Simulation summary

Compound	Space group	Theory	Result
KHgF3	Pm-3m	r2SCAN meta-GGA	electron density of states mass 0.38 m_e; effective density of conduction states at 300 K 5.9e+18 per cm³; hole mass 0.87 m_e; hole density of states mass 6.1 m_e; effective density of valence states at 300 K 3.8e+20 per cm³; distance to the next valence band 0.00 eV
tetragonal NaLiPdF6	P42nm	r2SCAN meta-GGA	electron density of states mass 12 m_e; effective density of conduction states at 300 K 1e+21 per cm³; distance to the next conduction band 0.00 eV; hole mass 7.8 m_e; hole density of states mass 11 m_e; effective density of valence states at 300 K 9.4e+20 per cm³
cubic Na6VO5Br	F-43m	r2SCAN meta-GGA	electron density of states mass 14 m_e; effective density of conduction states at 300 K 1.3e+21 per cm³; distance to the next conduction band 0.00 eV; distance to the next valence band 0.00 eV
orthorhombic Ce2CuSbS5	Ima2	r2SCAN meta-GGA	electron density of states mass 30 m_e; effective density of conduction states at 300 K 4.2e+21 per cm³; distance to the next conduction band of its spin 0.00 eV; hole density of states mass 24 m_e; effective density of valence states at 300 K 2.9e+21 per cm³; distance to the next valence band of its spin 0.01 eV
triclinic C17H16ClN2O2P	P-1	r2SCAN+rVV10	electron density of states mass 6.1 m_e; effective density of conduction states at 300 K 3.8e+20 per cm³; distance to the next conduction band 0.23 eV; hole mass 4.5 m_e; hole density of states mass 4.5 m_e; effective density of valence states at 300 K 2.4e+20 per cm³
orthorhombic Mg2TiSiN4	Pmn21	r2SCAN meta-GGA	electron density of states mass 1.6 m_e; effective density of conduction states at 300 K 5.1e+19 per cm³; distance to the next conduction band 0.15 eV; hole mass 1.7 m_e; hole density of states mass 3.1 m_e; effective density of valence states at 300 K 1.4e+20 per cm³
RaNb2O6	P21/c	r2SCAN meta-GGA	electron density of states mass 2.8 m_e; effective density of conduction states at 300 K 1.1e+20 per cm³; distance to the next conduction band 0.03 eV; hole mass 2.4 m_e; hole density of states mass 4.3 m_e; effective density of valence states at 300 K 2.2e+20 per cm³
YZnCl5	C2/c	r2SCAN+rVV10	electron density of states mass 1.3 m_e; effective density of conduction states at 300 K 3.5e+19 per cm³; distance to the next conduction band 0.45 eV; hole mass 4.3 m_e; hole density of states mass 7.3 m_e; effective density of valence states at 300 K 4.9e+20 per cm³